DFT results

## Sr₂GaRuO₆ (space group P4/mcc)
r2SCAN results
density: 6.17 g/cm³
cohesive energy: 5.25 eV/atom

## spinel Cd₂SiO₄
r2SCAN results
density: 6.41 g/cm³
energy above competing phases: 121 meV/atom
cohesive energy: 4.53 eV/atom

## ZrTaTe₆ (space group P2₁/m)
r²SCAN+rVV10 results
density: 7.60 g/cm³
energy above competing phases: 22 meV/atom
cohesive energy: 4.23 eV/atom
states at Fermi level: 0.24 per eV per atom

## Np3Te4 (space group I-43d)
r²SCAN+rVV10 results
density: 9.63 g/cm³
energy above competing phases: -28 meV/atom
cohesive energy: 4.89 eV/atom
states at Fermi level: 0.56 per eV per atom

## CuTe (space group P63/mmc)
r²SCAN+rVV10 results
density: 7.86 g/cm³
cohesive energy: 3.31 eV/atom
states at Fermi level: 0.472 per eV per atom
observed: CuTe (Pmmn): cohesive energy = 3 eV per atom (heats of formation); CuTe (orthorhombic, Pmmn): density = 7.09 g/cm³ (298 K)

## LiHoP₂S₆ (space group P3̄1c)
r²SCAN+rVV10 results
density: 3.23 g/cm³
energy above competing phases: 7 meV/atom

## Fr₄Sn₂S₅ (space group P1̄)
r2SCAN results
density: 4.72 g/cm³
energy above competing phases: 11 meV/atom

## EuCoIrAs2 (space group I-4m2)
r2SCAN results
density: 9.87 g/cm³
energy above competing phases: 60 meV/atom
cohesive energy: 4.63 eV/atom
states at Fermi level: 0.57 per eV per atom

## Se (space group Pm-3m)
PBE results
density: 5.78 g/cm³
energy above competing phases: 185 meV/atom
cohesive energy: 2.44 eV/atom
states at Fermi level: 0.52 per eV per atom
observed: Se (P3121): cohesive energy = 227.1 kJ/mol, or 2.354 eV per atom (standard enthalpy of atomisation); Se (grey, P3121): density = 4.82 g/cm³ (293 K)

## LuTl₂ (space group Cmmm)
r2SCAN results
density: 12.61 g/cm³
energy above competing phases: -10 meV/atom
cohesive energy: 3.07 eV/atom
states at Fermi level: 0.46 per eV per atom

## Ba₅Nb₄S₁₅ (space group P6₃/mmc)
HSEsol results
density: 4.53 g/cm³
energy above competing phases: 24 meV/atom

## CoFeAlO4 (space group Imma)
r²SCAN+U results
density: 4.84 g/cm³
energy above competing phases: 71 meV/atom

## LuCuTeSe (space group P3m1)
r2SCAN results
density: 7.38 g/cm³
energy above competing phases: 58 meV/atom
cohesive energy: 4.42 eV/atom

## Ho₃FeAl₃Si₂ (space group P6̄2m)
PBE results
density: 6.76 g/cm³
energy above competing phases: -17 meV/atom
states at Fermi level: 0.38 per eV per atom

## MgHfRh₂ (space group Fm3̄m)
r2SCAN results
density: 10.71 g/cm³
energy above competing phases: -57 meV/atom
cohesive energy: 5.64 eV/atom
states at Fermi level: 0.20 per eV per atom

## Li3YF6 (space group R3), no spin
r2SCAN results
density: 3.46 g/cm³
cohesive energy: 5.02 eV/atom

## Sc₂Al₂CO₄ (space group R3m)
r²SCAN+rVV10 results
density: 3.74 g/cm³
energy above competing phases: 18 meV/atom
cohesive energy: 6.77 eV/atom

## NaAgBr₄ (space group P1̄)
r²SCAN+rVV10 results
density: 4.34 g/cm³
energy above competing phases: 55 meV/atom
cohesive energy: 2.40 eV/atom

## TiSi2-type TiGe₂
r²SCAN+rVV10 results
density: 6.82 g/cm³
cohesive energy: 4.78 eV/atom
states at Fermi level: 0.326 per eV per atom
observed: density = 6.69 g/cm³ (TiSi2 type, X-ray)

## CoGeF6 (space group R-3)
r²SCAN+U results
density: 4.29 g/cm³
energy above competing phases: -99 meV/atom

## AlTi₄N₃ (space group P6₃/mmc)
PBEsol results
density: 4.89 g/cm³
states at Fermi level: 0.15 per eV per atom
observed: density = 4.6 g/cm³ (ceramic)

## Li₂IBr (space group P4mm)
r²SCAN+D4 results
density: 3.39 g/cm³
energy above competing phases: 49 meV/atom

## Co₄H (space group Pm3̄m)
r2SCAN results
density: 8.75 g/cm³
cohesive energy: 4.17 eV/atom
states at Fermi level: 0.61 per eV per atom

## YbYIr4 (space group F-43m)
r2SCAN results
density: 16.11 g/cm³
energy above competing phases: -9 meV/atom
cohesive energy: 6.58 eV/atom
states at Fermi level: 1.41 per eV per atom

## TiMo₂B₆ (space group R3̄m)
PBEsol results
density: 6.593 g/cm³
mean distance to the nearest neighbour: 1.941 Å
lattice constant a: 5.252 Å
lattice constant c: 9.635 Å
mean distance from Mo to its 12 nearest neighbours: 2.375 Å
mean distance from Ti to its 12 nearest neighbours: 2.380 Å

## zinc blende CdSe (space group F4̄3m)
r²SCAN+D4 results
density: 5.57 g/cm³
energy above competing phases: -395 meV/atom
observed: density = 5.674 g/cm³ (sphalerite)

## PmMg9Cd6Bi11 (space group R3m)
r2SCAN results
density: 7.14 g/cm³
energy above competing phases: 33 meV/atom
states at Fermi level: 0.13 per eV per atom

## ScYAlN₃ (space group P3m1)
PBEsol results
density: 4.992 g/cm³
mean distance to the nearest neighbour: 2.210 Å
lattice constant a: 3.180 Å
lattice constant c: 7.704 Å
mean distance from the Y site to its 6 nearest neighbours: 2.340 Å

## LiMgAuSn (space group F4̄3m)
PBE results
density: 7.65 g/cm³
energy above competing phases: 60 meV/atom
cohesive energy: 2.74 eV/atom
states at Fermi level: 0.18 per eV per atom

## CsLiCd₃O₄ (space group Cm)
r2SCAN results
density: 6.25 g/cm³
energy above competing phases: 15 meV/atom
cohesive energy: 3.23 eV/atom

## InAsAlP3 (space group P3m1)
PBEsol results
density: 3.820 g/cm³
mean distance to the nearest neighbour: 2.395 Å
lattice constant a: 4.192 Å
lattice constant c: 8.845 Å
mean distance from the As site to its 4 nearest neighbours: 2.406 Å

## SrPdIn₂ (space group Cmcm)
PBE results
density: 6.94 g/cm³
energy above competing phases: -46 meV/atom
cohesive energy: 3.09 eV/atom
states at Fermi level: 0.47 per eV per atom